PBE+D3 run on N2S3Cl2 (P2_1) finished: unit cell volume (Z = 2) = 309.1 Å³, volume per atom = 22.08 Å³
DFT (PBE) run on NiCu2Be (P4/mmm) finished: unit cell volume (4 atoms) = 42.53 Å³
rigid-ion Morse (force field) run on sillimanite (Al2SiO5) finished: unit cell volume (32 atoms) = 321.0 Å³
r2SCAN meta-GGA run on Hf4N3 (R3m) finished: unit cell volume (hexagonal axes, Z = 3) = 278.0 Å³, volume per atom = 13.24 Å³
DFT (PBEsol) run on ordered HfSnS3.5Te0.5 (Cm) finished: unit cell volume = 572.1 Å³, number of atoms in the cell = 24
PET-OMAD-S (machine-learned potential) run on ordered BaS0.8Te0.2 (I4/m) finished: unit cell volume = 678.3 Å³, number of atoms in the cell = 20, volume per atom = 33.92 Å³
PBEsol+D3(BJ) run on MgIn2Se4 (P-42m) finished: unit cell volume = 184.6 Å³, number of atoms in the cell = 7
r2SCAN+U+rVV10 run on Ag2VCl6 (P21/c) finished: unit cell volume (Z = 2) = 385.2 Å³
r2SCAN meta-GGA run on Cm2Ti2O7 (Fd-3m) finished: unit cell volume (88 atoms) = 1088 Å³
DFT (PBEsol) run on MnCo2In3 (P4/mmm) finished: unit cell volume (6 atoms) = 91.21 Å³
r2SCAN meta-GGA run on Zr4Se3S5 (P1) finished: unit cell volume = 263.2 Å³, number of formula units Z = 1
PET-OMat-S (machine-learned potential) run on Pt4GeSi3 (Pm) finished: unit cell volume = 125.6 Å³, number of formula units Z = 1
RPBE run on Na3Li3As2 (P3m1) finished: unit cell volume = 178.0 Å³, number of formula units Z = 1, volume per atom = 22.25 Å³
DFT (PBEsol) run on MgFeO2 (P4/mmm) finished: unit cell volume (4 atoms) = 38.03 Å³
r2SCAN meta-GGA run on MgZrIn (Amm2) finished: unit cell volume (12 atoms) = 261.7 Å³
r2SCAN+U run on SrCaMnO4 (I4mm) finished: unit cell volume = 170.4 Å³, number of atoms in the cell = 14, volume per atom = 12.17 Å³
r2SCAN meta-GGA run on La3Ti4O12 (Amm2) finished: unit cell volume = 470.8 Å³, number of atoms in the cell = 38
PBE+D3(BJ) run on SnPtS2Se2 (Pm) finished: unit cell volume (12 atoms) = 257.2 Å³
GFN1-xTB (tight binding) run on GaAl4As5 (R3m) finished: unit cell volume (hexagonal axes) = 664.2 Å³, number of formula units Z = 3
r2SCAN meta-GGA run on Tc2FeSi (Fm-3m) finished: unit cell volume = 205.3 Å³, number of atoms in the cell = 16
PET-OMAD-S (machine-learned potential) run on Zr2Al3 (P4/m) finished: unit cell volume (10 atoms) = 182.3 Å³
PET-OMAD-S (machine-learned potential) run on Zr3Nb2Al3 (P6_3/mcm) finished: unit cell volume = 300.8 Å³, number of formula units Z = 2
MS-B86bl run on YScCO (P6_3mc) finished: unit cell volume (8 atoms) = 125.6 Å³
r2SCAN+rVV10 run on cristobalite-type BPO4 (I-4) finished: unit cell volume = 123.4 Å³, number of formula units Z = 2
PBEsol+U run on CaCo2S4 (Fd-3m) finished: unit cell volume = 1022 Å³, number of formula units Z = 8
DFT-LDA run on GaAl5Sb6 (Pmm2) finished: unit cell volume (Z = 1) = 339.2 Å³
r2SCAN meta-GGA run on TiBeSi2 (I4/mmm) finished: unit cell volume = 208.3 Å³, number of atoms in the cell = 16
r2SCAN+rVV10 run on CuAlS2 (P-4m2) finished: unit cell volume (4 atoms) = 72.60 Å³, volume per atom = 18.15 Å³
DFT (PBE) run on CdZn2Se2Te (P3m1) finished: unit cell volume = 164.5 Å³, number of formula units Z = 1, volume per atom = 27.42 Å³
r2SCAN meta-GGA run on Mo2CoNiPt3 (P6_3/mmc) finished: unit cell volume = 204.3 Å³, number of formula units Z = 2
PET-OMAD-S (machine-learned potential) run on ordered LaAs0.5Sb0.5 (P4/mmm) finished: unit cell volume (4 atoms) = 126.2 Å³
PET-OMat-S+D3(BJ) (machine-learned potential) run on CsRbTl2BrCl5 (Imm2) finished: unit cell volume = 711.0 Å³, number of formula units Z = 2